Calculated properties

r²SCAN + spin-orbit coupling run on SnSr2S3 (space group Immm, orthorhombic) finished: magnitude of the valence-band spin splitting = 0.00 meV, valence-band linear Rashba/Dresselhaus spin-splitting coefficient = 0.00 eV Å, conduction-band spin splitting = 0.00 meV, CB spin-splitting coefficient α = 0.00 eV Å
r²SCAN + spin-orbit coupling run on β-BiKSe2 finished: magnitude of the valence-band spin splitting = 0.00 meV, valence-band linear Rashba/Dresselhaus spin-splitting coefficient = 0.00 eV Å, conduction-band spin splitting = 0.00 meV, CB spin-splitting coefficient α = 0.00 eV Å